Simulation summary

r2SCAN meta-GGA predicts that Rb5SbO5 (C2) has an average Bader volume of Rb of 26.4 Å3, an average Bader volume of Sb of 12.2 Å3 and an average Bader volume of O of 17.9 Å3.

r²SCAN+rVV10 predicts that Pd3P2Se6S2 (No. 164) has an average Bader volume of Pd of 19.2 Å3, an average Bader volume of P of 13.1 Å3, an average Bader volume of Se of 27.9 Å3 and an average Bader volume of S of 33.5 Å3.

r²SCAN+rVV10 gives Ca8AsP3Br4 (No. 166) an average Bader volume of Ca of 14.5 Å3, an average Bader volume of As of 40.8 Å3, an average Bader volume of P of 39.0 Å3 and an average Bader volume of Br of 39.3 Å3.

r2SCAN meta-GGA predicts that BaTc2O8 (No. 12) has an average Bader volume of Ba of 24.4 Å3, an average Bader volume of Tc of 10.9 Å3 and an average Bader volume of O of 16.7 Å3.

r²SCAN+U gives hexagonal CsNiF3 an average Bader volume of Cs of 34.5 Å3, an average Bader volume of Ni of 8.7 Å3 and an average Bader volume of F of 14.9 Å3.

r2SCAN meta-GGA predicts that Sc2AlB2 (Cmmm) has an average Bader volume of Sc of 10.5 Å3, an average Bader volume of Al of 19.4 Å3 and an average Bader volume of B of 13.5 Å3.

r2SCAN meta-GGA predicts that BaCrS3 (No. 8) has an average Bader volume of Ba of 25.9 Å3, an average Bader volume of Cr of 9.0 Å3 and an average Bader volume of S of 25.6 Å3.

r2SCAN meta-GGA predicts that YRuSi2 (P21/m) has an average Bader volume of Y of 15.6 Å3, an average Bader volume of Ru of 20.8 Å3 and an average Bader volume of Si of 17.1 Å3.

r²SCAN+U gives CsSrPuCl6 (P-31c) an average Bader volume of Cs of 40.6 Å3, an average Bader volume of Sr of 19.2 Å3, an average Bader volume of Pu of 20.7 Å3 and an average Bader volume of Cl of 37.4 Å3.

r²SCAN+rVV10 predicts that ZrTiTe3 (No. 36) has an average Bader volume of Zr of 15.5 Å3, an average Bader volume of Ti of 12.5 Å3 and an average Bader volume of Te of 37.7 Å3.

r2SCAN meta-GGA gives SrRh4In2Ge4 (No. 121) an average Bader volume of Sr of 18.2 Å3, an average Bader volume of Rh of 19.4 Å3, an average Bader volume of In of 20.2 Å3 and an average Bader volume of Ge of 18.2 Å3.

r2SCAN meta-GGA predicts that BaCaOsO6 (No. 149) has an average Bader volume of Ba of 26.6 Å3, an average Bader volume of Ca of 11.8 Å3, an average Bader volume of Os of 8.8 Å3 and an average Bader volume of O of 16.6 Å3.

r2SCAN meta-GGA predicts that HfZr2Pd4As4 (Pm) has an average Bader volume of Hf of 13.9 Å3, an average Bader volume of Zr of 14.0 Å3, an average Bader volume of Pd of 18.3 Å3 and an average Bader volume of As of 21.1 Å3.

r²SCAN+rVV10 predicts that Cs2Pt3NpS6 (No. 69) has an average Bader volume of Cs of 36.1 Å3, an average Bader volume of Pt of 21.4 Å3, an average Bader volume of Np of 18.3 Å3 and an average Bader volume of S of 25.7 Å3.

r²SCAN+rVV10 predicts that YPSe3S (No. 2) has an average Bader volume of Y of 15.2 Å3, an average Bader volume of P of 13.4 Å3, an average Bader volume of Se of 32.5 Å3 and an average Bader volume of S of 29.7 Å3.

r2SCAN meta-GGA predicts that BiIn2RuO8 (No. 65) has an average Bader volume of Bi of 13.7 Å3, an average Bader volume of In of 11.5 Å3, an average Bader volume of Ru of 10.0 Å3 and an average Bader volume of O of 13.1 Å3.

r2SCAN meta-GGA predicts that YMo2Al4 (No. 139) has an average Bader volume of Y of 15.3 Å3, an average Bader volume of Mo of 21.8 Å3 and an average Bader volume of Al of 15.4 Å3.

r²SCAN+rVV10 predicts that C8H24FeN2Se10Sn4 (I-4) has an average Bader volume of N of 7.3 Å3, an average Bader volume of H of 6.3 Å3, an average Bader volume of Fe of 14.5 Å3, an average Bader volume of Sn of 21.2 Å3, an average Bader volume of C of 9.3 Å3 and an average Bader volume of Se of 39.6 Å3.

r²SCAN+rVV10 gives C26H18Cl2N2Pd (P-1) an average Bader volume of N of 11.5 Å3, an average Bader volume of H of 6.5 Å3, an average Bader volume of Pd of 16.7 Å3, an average Bader volume of C of 10.3 Å3 and an average Bader volume of Cl of 33.1 Å3.

r2SCAN meta-GGA predicts that Cr3PdPt12 (P4/mmm) has an average Bader volume of Cr of 9.4 Å3, an average Bader volume of Pd of 13.7 Å3 and an average Bader volume of Pt of 16.4 Å3.

r²SCAN+rVV10 predicts that Y4NCl6 (Pbam) has an average Bader volume of Y of 15.0 Å3, an average Bader volume of N of 17.4 Å3 and an average Bader volume of Cl of 30.0 Å3.

r²SCAN+rVV10 predicts that Sr3Mg2Bi4 (No. 12) has an average Bader volume of Sr of 21.6 Å3, an average Bader volume of Mg of 8.5 Å3 and an average Bader volume of Bi of 54.5 Å3.

r2SCAN meta-GGA predicts that NaBeF3 (No. 15) has an average Bader volume of Na of 8.1 Å3, an average Bader volume of Be of 1.3 Å3 and an average Bader volume of F of 15.3 Å3.

r²SCAN+rVV10 predicts that La4IrTe2S (P2/m) has an average Bader volume of La of 23.3 Å3, an average Bader volume of Ir of 35.2 Å3, an average Bader volume of Te of 41.6 Å3 and an average Bader volume of S of 29.7 Å3.

r2SCAN meta-GGA gives La2TiRh4Sb3 (No. 115) an average Bader volume of La of 22.2 Å3, an average Bader volume of Ti of 12.1 Å3, an average Bader volume of Rh of 21.8 Å3 and an average Bader volume of Sb of 22.5 Å3.

r2SCAN meta-GGA predicts that Sr3UZr2N6 (C2/m) has an average Bader volume of Sr of 16.7 Å3, an average Bader volume of U of 16.2 Å3, an average Bader volume of Zr of 11.8 Å3 and an average Bader volume of N of 15.1 Å3.

r2SCAN meta-GGA predicts that KNaAgPS4 (No. 82) has an average Bader volume of K of 21.1 Å3, an average Bader volume of Na of 10.4 Å3, an average Bader volume of Ag of 23.2 Å3, an average Bader volume of P of 10.5 Å3 and an average Bader volume of S of 31.1 Å3.

r2SCAN meta-GGA predicts that Cs4CaMg3F12 (No. 166) has an average Bader volume of Cs of 31.9 Å3, an average Bader volume of Ca of 11.7 Å3, an average Bader volume of Mg of 4.5 Å3 and an average Bader volume of F of 15.2 Å3.

r2SCAN meta-GGA predicts that La2Pt6GeB (No. 107) has an average Bader volume of La of 19.3 Å3, an average Bader volume of Pt of 20.6 Å3, an average Bader volume of Ge of 12.6 Å3 and an average Bader volume of B of 7.5 Å3.

r2SCAN meta-GGA gives Sr2MgGa4Al3 (No. 115) an average Bader volume of Sr of 19.7 Å3, an average Bader volume of Mg of 7.3 Å3, an average Bader volume of Ga of 31.0 Å3 and an average Bader volume of Al of 15.8 Å3.

r2SCAN meta-GGA gives YFe4Si (No. 65) an average Bader volume of Y of 14.5 Å3, an average Bader volume of Fe of 13.8 Å3 and an average Bader volume of Si of 17.6 Å3.

r2SCAN meta-GGA predicts that Y4InC2Bi (No. 187) has an average Bader volume of Y of 16.0 Å3, an average Bader volume of In of 39.3 Å3, an average Bader volume of C of 20.8 Å3 and an average Bader volume of Bi of 38.1 Å3.